Simulation summary

We ran LDA on B1-MoN and found that its unit cell volume (Z = 4) is 78.47 Å³ and its volume per atom is 9.809 Å³.
When ZrRu₃Si₂Ge₂ in Pm, no. 6 is calculated with r2SCAN, the unit cell volume is 126.9 Å³, the number of formula units Z is 1 and the volume per atom is 15.87 Å³.
We ran MACE-MPA-0 (machine-learned potential) on Cr₉CoIr₂ in Immm, no. 71 and found that its unit cell volume (24 atoms) is 291.6 Å³.
When normal spinel Mg₂TiO₄ in Fd-3m, no. 227 is calculated with LDA, the unit cell volume (56 atoms) is 570.5 Å³ and the volume per atom is 10.19 Å³.
We ran PBEsol on AlBNAs in R3m, no. 160 and found that its unit cell volume (hexagonal axes, 12 atoms) is 148.8 Å³.
We ran r2SCAN on ThNi₂B₂C in I4/mmm, no. 139 and found that its unit cell volume is 137.3 Å³ and its number of formula units Z is 2.
We ran r2SCAN on RhNpRuO₆ in P-31c, no. 163 and found that its unit cell volume (Z = 2) is 205.2 Å³.
When GaAl₂N₃ in Immm, no. 71 is calculated with MACE-MPA-0 (machine-learned potential), the unit cell volume (12 atoms) is 106.2 Å³.